Mg2ZrPd9 (P4/mmm) was studied in r2SCAN, where its unscreened free-carrier plasma energy ħω_p equals 4.38 eV, its lowest unscreened intraband plasma energy over electric-field directions equals 3.47 eV, its first (lowest) plasmon energy equals 8.41 eV, its solar absorptance α_s (opaque) equals 40 %, its daylight transmission at 10 nm thickness equals 13 % and its energy width ΔE of the hyperbolic window equals 0.00 eV.
bcc Nd (Im-3m, No. 229) was studied in r2SCAN, where its unscreened free-carrier plasma energy ħω_p equals 4.90 eV, its first (lowest) plasmon energy equals 8.44 eV, its −ε′/ε″ (633 nm) equals 0.39, its solar absorptance α_s (opaque) equals 34 %, its daylight transmission at 10 nm thickness equals 30 % and its average interband ε₂ between 800 and 2500 nm equals 38.
Within r2SCAN, Ba2PdCuAl4 intermetallic (Amm2, No. 38) is found to have an unscreened free-carrier plasma energy ħω_p of 3.75 eV, a lowest unscreened intraband plasma energy over electric-field directions of 2.87 eV, a first (lowest) plasmon energy of 10.87 eV, a −ε′/ε″ (633 nm) of 0.08, a solar absorptance α_s (opaque) of 45 % and a daylight transmission at 10 nm thickness of 38 %.
Within r2SCAN, MgPdIn5 intermetallic (P4/mmm, No. 123) is found to have an unscreened free-carrier plasma energy ħω_p of 7.03 eV, a lowest unscreened intraband plasma energy over electric-field directions of 6.70 eV, a first (lowest) plasmon energy of 11.61 eV, a −ε′/ε″ (633 nm) of 1.5, a solar absorptance α_s (opaque) of 17 % and a daylight transmission at 10 nm thickness of 17 %.
Within r2SCAN, CaLaPd4In2 intermetallic (P-6m2, No. 187) is found to have an unscreened free-carrier plasma energy ħω_p of 4.92 eV, a lowest unscreened intraband plasma energy over electric-field directions of 3.87 eV, a first (lowest) plasmon energy of 10.79 eV, a −ε′/ε″ (633 nm) of 0.76, a solar absorptance α_s (opaque) of 37 % and a daylight transmission at 10 nm thickness of 46 %.
Y2AlSn (P21/m) was studied in r2SCAN, where its unscreened free-carrier plasma energy ħω_p equals 3.06 eV, its lowest unscreened intraband plasma energy over electric-field directions equals 1.78 eV, its first (lowest) plasmon energy equals 13.55 eV, its solar absorptance α_s (opaque) equals 53 %, its daylight transmission at 10 nm thickness equals 32 % and its energy width ΔE of the hyperbolic window equals 0.00 eV.
Within r2SCAN, HfPt2Zn2 (Fddd) is found to have an unscreened free-carrier plasma energy ħω_p of 2.35 eV, a lowest unscreened intraband plasma energy over electric-field directions of 1.98 eV, a first (lowest) plasmon energy of 11.73 eV, a solar absorptance α_s (opaque) of 45 %, a daylight transmission at 10 nm thickness of 20 % and an energy width ΔE of the hyperbolic window of 0.00 eV.
Sc3Ru4Ga intermetallic (P4/mmm, No. 123) was studied in r2SCAN, where its unscreened free-carrier plasma energy ħω_p equals 6.11 eV, its lowest unscreened intraband plasma energy over electric-field directions equals 5.54 eV, its first (lowest) plasmon energy equals 11.68 eV, its solar absorptance α_s (opaque) equals 41 %, its daylight transmission at 10 nm thickness equals 38 % and its energy width ΔE of the hyperbolic window equals 0.00 eV.
Zr8C2N3 (C2/m) was studied in r2SCAN, where its unscreened free-carrier plasma energy ħω_p equals 2.80 eV, its lowest unscreened intraband plasma energy over electric-field directions equals 2.60 eV, its first (lowest) plasmon energy equals 17.05 eV, its solar absorptance α_s (opaque) equals 49 %, its daylight transmission at 10 nm thickness equals 34 % and its energy width ΔE of the hyperbolic window equals 0.00 eV.
ZnNb2Se4 (zinc niobium selenide) (C2/m, No. 12) was studied in r2SCAN, where its unscreened free-carrier plasma energy ħω_p equals 2.01 eV, its lowest unscreened intraband plasma energy over electric-field directions equals 1.43 eV, its first (lowest) plasmon energy equals 20.40 eV, its solar absorptance α_s (opaque) equals 64 %, its daylight transmission at 10 nm thickness equals 46 % and its energy width ΔE of the hyperbolic window equals 0.00 eV.
Ba3In4Bi4 intermetallic (Immm, No. 71) was studied in r2SCAN+rVV10, where its unscreened free-carrier plasma energy ħω_p equals 2.92 eV, its lowest unscreened intraband plasma energy over electric-field directions equals 2.04 eV, its first (lowest) plasmon energy equals 10.43 eV, its solar absorptance α_s (opaque) equals 45 %, its daylight transmission at 10 nm thickness equals 23 % and its energy width ΔE of the hyperbolic window equals 0.00 eV.
Within r2SCAN, Ba2Ga3Al4Ge (barium gallium aluminum germanide) (P-4m2, No. 115) is found to have an unscreened free-carrier plasma energy ħω_p of 4.60 eV, a lowest unscreened intraband plasma energy over electric-field directions of 1.74 eV, a first (lowest) plasmon energy of 12.12 eV, a solar absorptance α_s (opaque) of 40 %, a daylight transmission at 10 nm thickness of 15 % and an energy width ΔE of the hyperbolic window of 0.16 eV.
Within r2SCAN+rVV10, Y3Bi2Sb (yttrium bismuth antimonide) (P-3m1, No. 164) is found to have an unscreened free-carrier plasma energy ħω_p of 2.23 eV, a first (lowest) plasmon energy of 14.93 eV, a solar absorptance α_s (opaque) of 59 %, a daylight transmission at 10 nm thickness of 32 %, an energy width ΔE of the hyperbolic window of 0.00 eV and an average interband ε₂ between 800 and 2500 nm of 8.6.
Sr3Ga2SnSi (Imm2) was studied in r2SCAN, where its unscreened free-carrier plasma energy ħω_p equals 2.46 eV, its lowest unscreened intraband plasma energy over electric-field directions equals 1.10 eV, its first (lowest) plasmon energy equals 11.77 eV, its onset of interband transitions equals 0.36 eV, its solar absorptance α_s (opaque) equals 58 % and its daylight transmission at 10 nm thickness equals 27 %.
Within r2SCAN, YRu2B2 (yttrium ruthenium boride) (Fddd, No. 70) is found to have an unscreened free-carrier plasma energy ħω_p of 2.88 eV, a lowest unscreened intraband plasma energy over electric-field directions of 1.70 eV, a first (lowest) plasmon energy of 15.68 eV, a solar absorptance α_s (opaque) of 48 %, a daylight transmission at 10 nm thickness of 23 % and an energy width ΔE of the hyperbolic window of 0.00 eV.
CaScP (calcium scandium phosphide) (I4/mmm, No. 139) was studied in r2SCAN, where its unscreened free-carrier plasma energy ħω_p equals 2.68 eV, its lowest unscreened intraband plasma energy over electric-field directions equals 1.18 eV, its first (lowest) plasmon energy equals 14.62 eV, its solar absorptance α_s (opaque) equals 67 %, its daylight transmission at 10 nm thickness equals 64 % and its energy width ΔE of the hyperbolic window equals 0.31 eV.